{"formula": "LiTiPtGa", "sg": "F-43m", "xc": "HSE06 hybrid DFT", "theoretical Eg^dir [eV]": 2.223, "hole eff. mass (directional harmonic avg.) [mₑ]": 0.891, "median optical transition energy [eV]": 3.529}